Calculated properties

When Sr3Cu3(PO4)4 in P21/c is calculated with DFT-r2SCAN, the bulk modulus B0 is 72 GPa.